First-principles data

With Boltzmann equation in r2SCAN+U, we obtain for tetragonal ZnCrTeO6 (space group P42nm) (temperature: 300) a mean relative phonon linewidth at 300 K (BTE, r2SCAN+U) of 1.92 % and a coherence fraction κC/κL at 300 K (r2SCAN+U, BTE) of 6.64 %. With Boltzmann equation in r2SCAN+U, we obtain for MoBO3 (space group R-3c) (temperature: 300) a mean relative phonon linewidth at 300 K (BTE, r2SCAN+U) of 0.58 % and a coherence fraction κC/κL at 300 K (r2SCAN+U, BTE) of 0.82 %. With Boltzmann equation in r2SCAN+U, we obtain for orthorhombic Cu2NiTeO6 (space group Ibca) (temperature: 300) a mean relative phonon linewidth at 300 K (BTE, r2SCAN+U) of 6.64 % and a coherence fraction κC/κL at 300 K (r2SCAN+U, BTE) of 39.79 %.